{"compound": "BaSr₄Fe₅O₁₅", "space_group": "P4/mmm", "method": "r²SCAN+U", "average net Bader charge per Ba atom [e]": 1.58, "average net Bader charge per Sr atom [e]": 1.64, "average net Bader charge per Fe atom [e]": 1.96, "average net Bader charge per O atom [e]": -1.19}
{"compound": "FeIr", "space_group": "P4/nmm", "method": "r2SCAN meta-GGA", "bulk modulus K [GPa]": 244}
{"compound": "Ru₂ZrSb", "space_group": "I4/mmm", "method": "r2SCAN meta-GGA", "mean atomic volume [Å3/atom]": 17}
{"compound": "Cu2Ag5", "space_group": "C2/m", "method": "PET-OMat-S (machine-learned potential)", "enthalpy of formation [eV/atom]": 0.1}
{"compound": "Rb₂ZrSe₃", "space_group": "Cmcm", "method": "r²SCAN+rVV10", "Rb 4p PDOS per atom integrated over occupied states": 6.0, "barycentre of the filled part of the Rb 4p band referenced to the valence band edge E_v [eV]": -10.79, "Zr 4d PDOS per atom integrated over occupied states": 2.7, "Se 4p PDOS per atom integrated over occupied states": 4.9, "barycentre of the filled part of the Se 4p band referenced to the valence band edge E_v [eV]": -1.72}
{"compound": "Sc₆Sb₂PS₃", "space_group": "C2/m", "system": "fixed Sc₆As₂PS₃ cell", "method": "DFT-LDA", "electronic DOS in a window of about ±0.4 eV centered on the Fermi energy [states/eV per atom]": 0.384}
{"compound": "HfZrBi₄", "space_group": "P2/m", "method": "r²SCAN+rVV10", "hyperbolic spectral bandwidth Δ(ħω) [eV]": 0.30, "average interband ε₂ between 800 and 2500 nm": 19}
{"compound": "Ge₃Sb₂O₉", "space_group": "P6₃/m", "system": "holes", "method": "HSE06+SOC", "Seebeck coefficient α for a doping density of 1e+18/cm³ at 900 K [uV/K]": 696, "Seebeck coefficient α for a doping density of 1e+19/cm³ at 900 K [uV/K]": 498, "Seebeck coefficient α for a doping density of 1e+20/cm³ at 900 K [uV/K]": 302, "Seebeck coefficient α for a doping density of 1e+21/cm³ at 900 K [uV/K]": 120}
{"compound": "YPdCu", "space_group": "Cmcm", "method": "r2SCAN meta-GGA", "average net Bader charge per Y atom [e]": 1.68, "average net Bader charge per Pd atom [e]": -1.34, "average net Bader charge per Cu atom [e]": -0.34}
{"compound": "La₃CAs", "space_group": "Cmcm", "method": "r²SCAN+rVV10", "average net Bader charge per La atom [e]": 1.24, "average net Bader charge per C atom [e]": -1.99, "average net Bader charge per As atom [e]": -1.73}
{"compound": "Hf₇ZrO₁₆", "space_group": "P-1", "system": "holes", "method": "HSE06 hybrid DFT", "(S²σ/τ)_max at T = 300 K [×10¹⁰ W/(m K² s)]": 13, "(S²σ/τ)_max at T = 600 K [×10¹⁰ W/(m K² s)]": 22, "(S²σ/τ)_max at T = 900 K [×10¹⁰ W/(m K² s)]": 29}
{"compound": "amorphous GeSiTeSe (atomic ratio Ge:Si:Te:Se = 13:23:35:29)", "method": "r2SCAN meta-GGA", "remark": "a learned potential made the glass", "total dielectric constant (electronic + ionic)": 10.477}
{"compound": "SrGa₂Si₂", "space_group": "P-3m1", "method": "r2SCAN meta-GGA", "density of states at the Fermi level [per eV per atom]": 0.16}
{"compound": "SrPtTeO₆", "space_group": "P312", "method": "r2SCAN meta-GGA", "remark": "signs depend on the cell's orientation", "piezoelectric strain coefficient d14 [pC/N]": -2.8, "piezoelectric strain coefficient d22 [pC/N]": -2.5}
{"compound": "HfCuSiP", "space_group": "P4/nmm", "method": "PET-OMAD-S (machine-learned potential)", "bulk modulus K [GPa]": 145}
{"compound": "1T-HfTe₂", "system": "Nb(Hf) center, 1 out of 9", "method": "HSEsol", "electronic DOS in a window of about ±0.4 eV centered on the Fermi energy [states/eV per atom]": 0.245}